DFT results

At the hybrid DFT (HSE06) level, ScRhZn4 (space group F-43m) shows a calculated band gap E_g of 0.6 eV.